Simulation summary

According to DFT (r2SCAN), Ca₂Ni₄ZnAs₃ (P4̄m2) has a states at the Fermi level per eV per atom of its element (Ca 3d) of 0.38, a states at the Fermi level per eV per atom of its element (Ni 3d) of 0.70, a states at the Fermi level per eV per atom of its element (Zn 3d) of 0.011, a states at the Fermi level per eV per atom of its element (As 4s) of 0.029 and a states at the Fermi level per eV per atom of its element (As 4p) of 0.41. At the DFT (r2SCAN) level, Y₈NiGa₂ (C2/m) shows a states at the Fermi level per eV per atom of its element (Y 4d) of 0.80, a states at the Fermi level per eV per atom of its element (Ni 3d) of 0.46, a states at the Fermi level per eV per atom of its element (Ga 4s) of 0.014 and a states at the Fermi level per eV per atom of its element (Ga 4p) of 0.23. According to r2SCAN+rVV10, Ba₁₉In₉N₉ (C2/m) has a states at the Fermi level per eV per atom of its element (Ba 5d) of 0.12, a states at the Fermi level per eV per atom of its element (In 5s) of 0.038, a states at the Fermi level per eV per atom of its element (In 5p) of 0.66 and a states at the Fermi level per eV per atom of its element (N 2p) of 0.25. According to DFT (r2SCAN), TiIrPtZn (F4̄3m) has a states at the Fermi level per eV per atom of its element (Ti 3d) of 0.92, a states at the Fermi level per eV per atom of its element (Ir 5d) of 0.83, a states at the Fermi level per eV per atom of its element (Pt 5d) of 0.73 and a states at the Fermi level per eV per atom of its element (Zn 3d) of 0.009. At the DFT (r2SCAN) level, La₂RhGa₃ (Fmmm) shows a states at the Fermi level per eV per atom of its element (La 5d) of 0.66, a states at the Fermi level per eV per atom of its element (La 4f) of 0.099, a states at the Fermi level per eV per atom of its element (Rh 4d) of 0.59, a states at the Fermi level per eV per atom of its element (Ga 4s) of 0.029 and a states at the Fermi level per eV per atom of its element (Ga 4p) of 0.54. At the DFT (r2SCAN) level, Nb₄Sn₂C (Pbam) shows a states at the Fermi level per eV per atom of its element (Nb 4d) of 0.71, a states at the Fermi level per eV per atom of its element (Sn 5s) of 0.012, a states at the Fermi level per eV per atom of its element (Sn 5p) of 0.14 and a states at the Fermi level per eV per atom of its element (C 2p) of 0.048. At the r2SCAN+rVV10 level, La₃PtTe₂ (I4/mmm) shows a states at the Fermi level per eV per atom of its element (La 5d) of 1.49, a states at the Fermi level per eV per atom of its element (La 4f) of 0.12, a states at the Fermi level per eV per atom of its element (Pt 5d) of 0.18, a states at the Fermi level per eV per atom of its element (Te 5s) of 0.002 and a states at the Fermi level per eV per atom of its element (Te 5p) of 0.065. According to DFT (r2SCAN), Ca₃LaRh₂ (C2/m) has a states at the Fermi level per eV per atom of its element (Ca 3d) of 0.38, a states at the Fermi level per eV per atom of its element (La 5d) of 0.60, a states at the Fermi level per eV per atom of its element (La 4f) of 0.055 and a states at the Fermi level per eV per atom of its element (Rh 4d) of 0.26. At the DFT (r2SCAN) level, Ta₁₀Ga₆B (P3̄1m) shows a states at the Fermi level per eV per atom of its element (Ta 5d) of 0.74, a states at the Fermi level per eV per atom of its element (Ga 4s) of 0.013, a states at the Fermi level per eV per atom of its element (Ga 4p) of 0.12 and a states at the Fermi level per eV per atom of its element (B 2p) of 0.071. According to DFT (r2SCAN), MoPt (Amm2) has a states at the Fermi level per eV per atom of its element (Mo 4d) of 0.87 and a states at the Fermi level per eV per atom of its element (Pt 5d) of 0.38. According to DFT (r2SCAN), La₅Sc₄Ge₄ (I4/m) has a states at the Fermi level per eV per atom of its element (La 5d) of 0.92, a states at the Fermi level per eV per atom of its element (La 4f) of 0.073, a states at the Fermi level per eV per atom of its element (Sc 3d) of 0.83, a states at the Fermi level per eV per atom of its element (Ge 4s) of 0.011 and a states at the Fermi level per eV per atom of its element (Ge 4p) of 0.14. At the DFT (r2SCAN) level, LaIrC2 (Cc) shows a states at the Fermi level per eV per atom of its element (La 5d) of 0.18, a states at the Fermi level per eV per atom of its element (La 4f) of 0.034, a states at the Fermi level per eV per atom of its element (Ir 5d) of 0.19 and a states at the Fermi level per eV per atom of its element (C 2p) of 0.063. At the DFT (r2SCAN) level, Sr₂Au₄InSi₃ (P4̄m2) shows a states at the Fermi level per eV per atom of its element (Sr 4d) of 0.37, a states at the Fermi level per eV per atom of its element (Au 5d) of 0.12, a states at the Fermi level per eV per atom of its element (In 5s) of 0.094, a states at the Fermi level per eV per atom of its element (In 5p) of 0.37 and a states at the Fermi level per eV per atom of its element (Si 3p) of 0.48. According to DFT (r2SCAN), ScRuSn₄ (I4/mcm) has a states at the Fermi level per eV per atom of its element (Sc 3d) of 0.82, a states at the Fermi level per eV per atom of its element (Ru 4d) of 0.79, a states at the Fermi level per eV per atom of its element (Sn 5s) of 0.059 and a states at the Fermi level per eV per atom of its element (Sn 5p) of 0.22. At the DFT (r2SCAN) level, YCoBN (P4/nmm) shows a states at the Fermi level per eV per atom of its element (Y 4d) of 0.15, a states at the Fermi level per eV per atom of its element (Co 3d) of 0.66, a states at the Fermi level per eV per atom of its element (B 2p) of 0.051 and a states at the Fermi level per eV per atom of its element (N 2p) of 0.027. At the DFT (r2SCAN) level, NiPd₈Ag₂ (C2/m) shows a states at the Fermi level per eV per atom of its element (Ni 3d) of 0.62, a states at the Fermi level per eV per atom of its element (Pd 4d) of 0.90 and a states at the Fermi level per eV per atom of its element (Ag 4d) of 0.11. At the DFT (r2SCAN) level, Ba₇CuAu₄ (Cm) shows a states at the Fermi level per eV per atom of its element (Ba 5d) of 0.73, a states at the Fermi level per eV per atom of its element (Cu 3d) of 0.028 and a states at the Fermi level per eV per atom of its element (Au 5d) of 0.023. At the DFT (r2SCAN) level, Sc₄RhAu₃ (Pmmm) shows a states at the Fermi level per eV per atom of its element (Sc 3d) of 0.73, a states at the Fermi level per eV per atom of its element (Rh 4d) of 0.50 and a states at the Fermi level per eV per atom of its element (Au 5d) of 0.11. At the DFT (r2SCAN) level, Nb2MoMn (Pmma) shows a states at the Fermi level per eV per atom of its element (Nb 4d) of 0.46, a states at the Fermi level per eV per atom of its element (Mo 4d) of 0.35 and a states at the Fermi level per eV per atom of its element (Mn 3d) of 0.67. At the DFT (r2SCAN) level, BaPd3Zn9 (C2/m) shows a states at the Fermi level per eV per atom of its element (Ba 5d) of 1.03, a states at the Fermi level per eV per atom of its element (Pd 4d) of 0.20 and a states at the Fermi level per eV per atom of its element (Zn 3d) of 0.008. According to DFT (r2SCAN), Ta₃As (I4̄) has a states at the Fermi level per eV per atom of its element (Ta 5d) of 0.58, a states at the Fermi level per eV per atom of its element (As 4s) of 0.007 and a states at the Fermi level per eV per atom of its element (As 4p) of 0.055. According to DFT (r2SCAN), antiperovskite Y₃AlC has a states at the Fermi level per eV per atom of its element (Y 4d) of 0.13, a states at the Fermi level per eV per atom of its element (Al 3p) of 0.059 and a states at the Fermi level per eV per atom of its element (C 2p) of 0.011. At the DFT (r2SCAN) level, Ba₂Rh₂Si (C2/c) shows a states at the Fermi level per eV per atom of its element (Ba 5d) of 0.46, a states at the Fermi level per eV per atom of its element (Rh 4d) of 0.48 and a states at the Fermi level per eV per atom of its element (Si 3p) of 0.64. At the DFT (r2SCAN) level, Cs₄Au₃As (Pmm2) shows a states at the Fermi level per eV per atom of its element (Au 5d) of 0.032, a states at the Fermi level per eV per atom of its element (As 4s) of 0.00 and a states at the Fermi level per eV per atom of its element (As 4p) of 0.61.